First-principles data

compound, space group, method, result
Li3Mg2SbO6, C2/m, DFT-r2SCAN, hole effective mass at 2° from the normal to the ab plane 1.3 m0; effective mass of holes at 2° to the a-axis 4.3 m0; hole effective mass along [010] 6.8 m0
tetragonal Ba5 Ga1 Pd2, I4/mcm, DFT-r2SCAN, G 9.3 GPa; modulus of elasticity 24.7 GPa; Poisson coefficient 0.32; ρ_calc 5.45 g cm⁻³; modulus of hydrostatic compression 23.1 GPa; universal anisotropy factor AU 0.32
orthorhombic Co1 Mn1 Y1, Imma, DFT-r2SCAN, Fermi-level DOS projected onto Y 4d orbitals (per eV per Y atom) 0.56; Fermi-level DOS projected onto Mn 3d orbitals (per eV per Mn atom) 0.52; Fermi-level DOS projected onto Co 3d orbitals (per eV per Co atom) 0.45
tetragonal Br4 Cl2 Fr2 Po1, I4/mmm, r2SCAN+rVV10, ab-plane effective electron mass 0.45 m0; electron effective mass along the c axis 0.83 m0